With HSE06, we obtain for CsBaBiPoO6 in F-43m a cell volume (Z = 4) of 650.4 Å³ and a volume per atom of 16.26 Å³. Calculations on MgIn3As3Te in C2/m with r²SCAN+rVV10 yield a cell volume (64 atoms) of 1875 Å³ and a volume per atom of 29.30 Å³. With PBEsol, we obtain for SiC in P-6m2 a cell volume (Z = 1) of 17.92 Å³. Calculations on K2Ag2SiS4 in Fddd with r²SCAN yield a cell volume (Z = 8) of 1765 Å³. Calculations on CdLaZnIn2 in I-4m2 with r²SCAN yield a cell volume of 247.4 Å³ and a number of formula units Z of 2. With MACE-MPA-0 (machine-learned potential), we obtain for CaLaAgS2Se in Cmcm a cell volume of 612.4 Å³ and a number of atoms in the cell of 24. Calculations on alpha-O in C2/m with PBEsol+D3(BJ) yield a cell volume of 72.85 Å³ and a number of atoms in the cell of 4. Calculations on Cu2Mg3Ni2O8 in P-1 with r²SCAN yield a cell volume (Z = 1) of 145.7 Å³. With PBEsol, we obtain for WP in I41md a cell volume of 114.2 Å³ and a number of formula units Z of 4. Calculations on vulcanite CuTe in Pmmn with rVV10 yield a cell volume (Z = 2) of 95.00 Å³ and a volume per atom of 23.75 Å³. With r²SCAN+rVV10, we obtain for PbICl in R-3m a cell volume (hexagonal axes, 18 atoms) of 642.4 Å³. Calculations on IrPt2Sn in P4/mmm with r²SCAN+rVV10 yield a cell volume of 63.15 Å³ and a number of formula units Z of 1. Calculations on cubic Ag2O in Pn-3m with PBE yield a cell volume (Z = 2) of 111.4 Å³ and a volume per atom of 18.57 Å³. Calculations on MgYAu2 in Fm-3m with PET-OMAD-S (machine-learned potential) yield a cell volume (16 atoms) of 319.1 Å³. Calculations on InCuGa2O4 in P-6m2 with r²SCAN yield a cell volume of 94.75 Å³ and a number of formula units Z of 1. Calculations on Ir2SOCl2 in Pm with HSE06+D3 yield a cell volume (6 atoms) of 105.8 Å³.